c-indium oxide, (F_O–Zr_In) defect complex / r2SCAN meta-GGA / lowest obtained energy ΔE_min at 4.78 Å defect spacing and charge +2, measured from the closest-pair configuration: -0.18 eV / lowest obtained energy ΔE_min at 4.98 Å defect spacing and charge +2, measured from the closest-pair configuration: -0.19 eV